Calculated properties

[r2SCAN] La2Ni2Cu3 (C2/m, monoclinic): unscreened Drude plasma energy = 3.42 eV, minimum unscreened plasma energy over polarizations = 2.60 eV, energy of the lowest-lying plasmon = 11.09 eV, −Re(ε)/Im(ε) at a wavelength of 633 nm = 0.25, solar-weighted absorptance of an optically thick sample = 39 %, VLT (10 nm film) = 26 %
[r2SCAN] Pd5Te (Cmmm, orthorhombic): unscreened Drude plasma energy = 4.01 eV, minimum unscreened plasma energy over polarizations = 3.41 eV, −Re(ε)/Im(ε) at a wavelength of 633 nm = 0.40, solar-weighted absorptance of an optically thick sample = 34 %, VLT (10 nm film) = 22 %, hyperbolic bandwidth = 0.00 eV
[r2SCAN+rVV10] La3AuN (Cmcm): unscreened Drude plasma energy = 3.40 eV, minimum unscreened plasma energy over polarizations = 2.66 eV, energy of the lowest-lying plasmon = 11.62 eV, −Re(ε)/Im(ε) at a wavelength of 633 nm = 0.27, solar-weighted absorptance of an optically thick sample = 44 %, VLT (10 nm film) = 40 %
[r2SCAN] Zr2Ti2C3 (C2/m, monoclinic): unscreened Drude plasma energy = 3.44 eV, minimum unscreened plasma energy over polarizations = 2.21 eV, energy of the lowest-lying plasmon = 17.22 eV, solar-weighted absorptance of an optically thick sample = 53 %, VLT (10 nm film) = 30 %, hyperbolic bandwidth = 0.00 eV
[r2SCAN] Ag2AuSn (I-4m2): unscreened Drude plasma energy = 6.22 eV, minimum unscreened plasma energy over polarizations = 5.73 eV, energy of the lowest-lying plasmon = 10.05 eV, −Re(ε)/Im(ε) at a wavelength of 633 nm = 0.67, solar-weighted absorptance of an optically thick sample = 27 %, VLT (10 nm film) = 22 %
[r2SCAN] YMgPd4Ga2 (R-3m): unscreened Drude plasma energy = 6.15 eV, minimum unscreened plasma energy over polarizations = 5.43 eV, energy of the lowest-lying plasmon = 13.00 eV, −Re(ε)/Im(ε) at a wavelength of 633 nm = 1.4, solar-weighted absorptance of an optically thick sample = 31 %, VLT (10 nm film) = 51 %
[r2SCAN] Mg3In2Ga2 (P-1, triclinic): unscreened Drude plasma energy = 6.81 eV, minimum unscreened plasma energy over polarizations = 5.97 eV, energy of the lowest-lying plasmon = 12.07 eV, −Re(ε)/Im(ε) at a wavelength of 633 nm = 1.1, solar-weighted absorptance of an optically thick sample = 19 %, VLT (10 nm film) = 12 %
[r2SCAN+rVV10] Ca4ScTe5 (I4/mmm, tetragonal): unscreened Drude plasma energy = 1.95 eV, minimum unscreened plasma energy over polarizations = 0.72 eV, energy of the lowest-lying plasmon = 14.43 eV, threshold photon energy ħω_ib for interband absorption = 0.61 eV, solar-weighted absorptance of an optically thick sample = 77 %, VLT (10 nm film) = 84 %
[r2SCAN] LuTiGe (P4/nmm, tetragonal): unscreened Drude plasma energy = 2.84 eV, minimum unscreened plasma energy over polarizations = 1.64 eV, energy of the lowest-lying plasmon = 16.19 eV, solar-weighted absorptance of an optically thick sample = 52 %, VLT (10 nm film) = 24 %, hyperbolic bandwidth = 0.00 eV
[r2SCAN] TaPt9Al2 (P4/mmm): unscreened Drude plasma energy = 2.92 eV, solar-weighted absorptance of an optically thick sample = 42 %, VLT (10 nm film) = 10 %, hyperbolic bandwidth = 0.00 eV, mean interband ε″ (800–2500 nm) = 27
[r2SCAN] La2NiN3 (Immm, orthorhombic): unscreened Drude plasma energy = 2.07 eV, minimum unscreened plasma energy over polarizations = 0.98 eV, energy of the lowest-lying plasmon = 11.94 eV, solar-weighted absorptance of an optically thick sample = 68 %, VLT (10 nm film) = 47 %, hyperbolic bandwidth = 0.39 eV
[r2SCAN+rVV10] SrLa2InN (P4/mmm, tetragonal): unscreened Drude plasma energy = 1.99 eV, energy of the lowest-lying plasmon = 10.65 eV, solar-weighted absorptance of an optically thick sample = 54 %, VLT (10 nm film) = 31 %, hyperbolic bandwidth = 0.00 eV, mean interband ε″ (800–2500 nm) = 17
[r2SCAN] SrIrAl2 (R3m): unscreened Drude plasma energy = 4.43 eV, minimum unscreened plasma energy over polarizations = 1.58 eV, energy of the lowest-lying plasmon = 12.86 eV, −Re(ε)/Im(ε) at a wavelength of 633 nm = 0.72, solar-weighted absorptance of an optically thick sample = 42 %, VLT (10 nm film) = 45 %
[r2SCAN] LaIrGe (I41md, tetragonal): unscreened Drude plasma energy = 2.36 eV, energy of the lowest-lying plasmon = 14.04 eV, solar-weighted absorptance of an optically thick sample = 46 %, VLT (10 nm film) = 25 %, hyperbolic bandwidth = 0.00 eV, mean interband ε″ (800–2500 nm) = 40
[r2SCAN] BaCa2Ga4 (Immm, orthorhombic): unscreened Drude plasma energy = 3.01 eV, minimum unscreened plasma energy over polarizations = 2.49 eV, energy of the lowest-lying plasmon = 10.94 eV, solar-weighted absorptance of an optically thick sample = 52 %, VLT (10 nm film) = 35 %, hyperbolic bandwidth = 0.00 eV
[r2SCAN] Ca4Mg3Au (P4/mmm): unscreened Drude plasma energy = 5.15 eV, minimum unscreened plasma energy over polarizations = 5.05 eV, energy of the lowest-lying plasmon = 9.84 eV, −Re(ε)/Im(ε) at a wavelength of 633 nm = 0.90, solar-weighted absorptance of an optically thick sample = 29 %, VLT (10 nm film) = 46 %
[r2SCAN] Ta6PtIn (Pm-3): unscreened Drude plasma energy = 3.46 eV, energy of the lowest-lying plasmon = 20.36 eV, −Re(ε)/Im(ε) at a wavelength of 633 nm = 0.10, solar-weighted absorptance of an optically thick sample = 37 %, VLT (10 nm film) = 15 %, mean interband ε″ (800–2500 nm) = 44
[r2SCAN] Zr3PtAl3Si2 (P-62m): unscreened Drude plasma energy = 3.17 eV, minimum unscreened plasma energy over polarizations = 2.56 eV, energy of the lowest-lying plasmon = 17.48 eV, solar-weighted absorptance of an optically thick sample = 46 %, VLT (10 nm film) = 21 %, hyperbolic bandwidth = 0.00 eV
[r2SCAN] ScPtCu4 (F-43m): unscreened Drude plasma energy = 4.53 eV, energy of the lowest-lying plasmon = 12.36 eV, solar-weighted absorptance of an optically thick sample = 40 %, VLT (10 nm film) = 24 %, mean interband ε″ (800–2500 nm) = 38
[r2SCAN] Cu11Ga (Cmmm): unscreened Drude plasma energy = 8.04 eV, minimum unscreened plasma energy over polarizations = 7.84 eV, energy of the lowest-lying plasmon = 10.80 eV, −Re(ε)/Im(ε) at a wavelength of 633 nm = 2.0, solar-weighted absorptance of an optically thick sample = 18 %, VLT (10 nm film) = 42 %
[r2SCAN] CaAu8Zn2 (C2/m, monoclinic): unscreened Drude plasma energy = 5.36 eV, minimum unscreened plasma energy over polarizations = 4.61 eV, −Re(ε)/Im(ε) at a wavelength of 633 nm = 0.87, solar-weighted absorptance of an optically thick sample = 28 %, VLT (10 nm film) = 25 %, hyperbolic bandwidth = 0.00 eV
[r2SCAN] Y3Pd2Ag (Cmmm, orthorhombic): unscreened Drude plasma energy = 5.67 eV, minimum unscreened plasma energy over polarizations = 5.23 eV, energy of the lowest-lying plasmon = 10.91 eV, −Re(ε)/Im(ε) at a wavelength of 633 nm = 0.54, solar-weighted absorptance of an optically thick sample = 39 %, VLT (10 nm film) = 50 %
[r2SCAN] NaRe2O2F6 (C2/m): unscreened Drude plasma energy = 4.19 eV, minimum unscreened plasma energy over polarizations = 0.03 eV, energy of the lowest-lying plasmon = 3.47 eV, threshold photon energy ħω_ib for interband absorption = 3.75 eV, width of the transparent window on the high-energy side of the plasmon = 0.28 eV, −Re(ε)/Im(ε) at a wavelength of 633 nm = 7.9
[r2SCAN] NiRh4Ga3 (Pmmm, orthorhombic): unscreened Drude plasma energy = 3.59 eV, minimum unscreened plasma energy over polarizations = 3.21 eV, energy of the lowest-lying plasmon = 19.71 eV, solar-weighted absorptance of an optically thick sample = 44 %, VLT (10 nm film) = 21 %, hyperbolic bandwidth = 0.00 eV
[r2SCAN] La2RhGa7 (P-4m2, tetragonal): unscreened Drude plasma energy = 3.30 eV, minimum unscreened plasma energy over polarizations = 2.43 eV, energy of the lowest-lying plasmon = 13.68 eV, −Re(ε)/Im(ε) at a wavelength of 633 nm = 0.19, solar-weighted absorptance of an optically thick sample = 38 %, VLT (10 nm film) = 17 %
[r2SCAN] ScPdPtGa (F-43m): unscreened Drude plasma energy = 5.95 eV, energy of the lowest-lying plasmon = 13.14 eV, −Re(ε)/Im(ε) at a wavelength of 633 nm = 0.76, solar-weighted absorptance of an optically thick sample = 38 %, VLT (10 nm film) = 50 %, mean interband ε″ (800–2500 nm) = 32
[r2SCAN] La3RhZn (C2/m, monoclinic): unscreened Drude plasma energy = 2.31 eV, minimum unscreened plasma energy over polarizations = 2.03 eV, energy of the lowest-lying plasmon = 11.23 eV, −Re(ε)/Im(ε) at a wavelength of 633 nm = 0.29, solar-weighted absorptance of an optically thick sample = 39 %, VLT (10 nm film) = 25 %
[r2SCAN] Li8Sm7Ge10 (Cmmm, orthorhombic): unscreened Drude plasma energy = 1.96 eV, minimum unscreened plasma energy over polarizations = 1.18 eV, energy of the lowest-lying plasmon = 14.69 eV, solar-weighted absorptance of an optically thick sample = 53 %, VLT (10 nm film) = 25 %, hyperbolic bandwidth = 0.00 eV
[r2SCAN] La4PdN (C2/c, monoclinic): unscreened Drude plasma energy = 2.16 eV, minimum unscreened plasma energy over polarizations = 2.00 eV, energy of the lowest-lying plasmon = 11.18 eV, −Re(ε)/Im(ε) at a wavelength of 633 nm = 0.39, solar-weighted absorptance of an optically thick sample = 41 %, VLT (10 nm film) = 36 %
[r2SCAN+rVV10] Ba4IrI2Br (P2/m, monoclinic): unscreened Drude plasma energy = 2.24 eV, minimum unscreened plasma energy over polarizations = 0.88 eV, energy of the lowest-lying plasmon = 1.52 eV, width of the transparent window on the high-energy side of the plasmon = 0.17 eV, solar-weighted absorptance of an optically thick sample = 72 %, VLT (10 nm film) = 67 %
[r2SCAN] LaRhTe (P3m1, trigonal): unscreened Drude plasma energy = 2.00 eV, minimum unscreened plasma energy over polarizations = 1.78 eV, energy of the lowest-lying plasmon = 13.60 eV, solar-weighted absorptance of an optically thick sample = 54 %, VLT (10 nm film) = 33 %, hyperbolic bandwidth = 0.00 eV
[r2SCAN] La12AlSi5 (Immm): unscreened Drude plasma energy = 1.50 eV, minimum unscreened plasma energy over polarizations = 1.32 eV, energy of the lowest-lying plasmon = 12.16 eV, −Re(ε)/Im(ε) at a wavelength of 633 nm = 0.12, solar-weighted absorptance of an optically thick sample = 42 %, VLT (10 nm film) = 24 %